According to mBEEF, Mg4SSe2Te in P-4m2 has a cell volume V (8 atoms) of 215.1 Å³ and a volume per atom of 26.89 Å³.

According to r2SCAN, Zr6AuP2 in P-62m has a cell volume V (Z = 1) of 177.1 Å³ and a volume per atom of 19.68 Å³.

According to r2SCAN, Bi2MoO6 in Aea2 has a cell volume V (Z = 4) of 506.3 Å³.

At the r2SCAN level, HfTi3Ge2 in P-3m1 shows a cell volume V of 198.2 Å³ and a number of formula units Z of 2.

At the PET-OMAD-S (machine-learned potential) level, ordered Hf0.8Zr0.2N in Immm shows a cell volume V of 229.0 Å³ and a number of atoms in the cell of 20.

According to r2SCAN, Y8Rh3Pd21 in P-6m2 has a cell volume V of 547.5 Å³ and a number of formula units Z of 1.

At the r²SCANh level, BiCu15CdZn8Ge7S32 in P-4 shows a cell volume V (Z = 1) of 1224 Å³.

At the r2SCAN level, ordered CaAuGa1.5Al0.5 in Cm shows a cell volume V of 313.7 Å³, a number of atoms in the cell of 16 and a volume per atom of 19.61 Å³.